First-principles data

trigonal Ba<sub>3</sub>SrIr<sub>2</sub>O<sub>9</sub> (P-3m1, trigonal) by r2SCAN → E_above_hull 9 meV atom⁻¹, energy of cohesion 5.32 eV per atom, Fermi-level density of states 0.16 per eV per atom, γ<sub>band</sub> 5.7 mJ/(mol K²), density ρ 7.73 g cm⁻³, DFT+SOC formation energy -2.155 eV per atom
monoclinic Cu<sub>3</sub>Ag (C2/c, monoclinic) by r2SCAN → E_above_hull 101 meV atom⁻¹, energy of cohesion 3.54 eV per atom, Fermi-level density of states 0.28 per eV per atom, γ<sub>band</sub> 2.68 mJ/(mol K²), density ρ 9.55 g cm⁻³
amorphous Sn<sub>27.5</sub>Mg<sub>8.7</sub>O<sub>63.8</sub> by r²SCAN+rVV10 (remark: a learned potential made the glass) → vibrational entropy (300 K) 2.29 k_B per atom, zero-point vibrational energy 69.4 meV atom⁻¹
tetragonal Mg<sub>4</sub>Pd<sub>3</sub>Ga (P4/mmm, tetragonal) by r2SCAN → E_above_hull 44 meV atom⁻¹, energy of cohesion 3.34 eV per atom, Fermi-level density of states 0.31 per eV per atom, γ<sub>band</sub> 5.92 mJ/(mol K²), density ρ 6.19 g cm⁻³
FeNiZn4Cd2 (P4/mmm) by PBEsol+DMFT → electronic heat capacity coefficient 71.576 mJ/(mol K²)
triclinic W<sub>2</sub>OF<sub>8</sub> (P1, triclinic) by r²SCAN+U+rVV10 → vibrational entropy S<sub>vib</sub> at T = 50 K 37 J/(mol K), vibrational entropy S<sub>vib</sub> at T = 100 K 97 J/(mol K), vibrational entropy S<sub>vib</sub> at T = 200 K 201 J/(mol K), vibrational entropy S<sub>vib</sub> at T = 298 K 282 J/(mol K), vibrational entropy S<sub>vib</sub> at T = 600 K 450 J/(mol K), vibrational entropy S<sub>vib</sub> at T = 1000 K 583 J/(mol K)
NiTi2Te5 (Cmcm) by PET-MAD, harmonic, at constant volume, on a structure that the potential relaxed and DFT didn't → MLIP harmonic C<sub>V</sub>(298 K) 192.0 J/(mol K)
orthorhombic GeSe<sub>2</sub> (Ibam, orthorhombic) by r²SCAN+rVV10 → isochoric molar heat capacity at 50 K 29.7 J/(mol K), isochoric molar heat capacity at 100 K 48.9 J/(mol K), isochoric molar heat capacity at 200 K 65.1 J/(mol K), isochoric molar heat capacity at 298 K 70.2 J/(mol K), isochoric molar heat capacity at 600 K 73.5 J/(mol K), isochoric molar heat capacity at 1000 K 74.4 J/(mol K); vs observed: GeSe2 (phase not stated): heat capacity = 17.007 cal/(mol K) (298 K)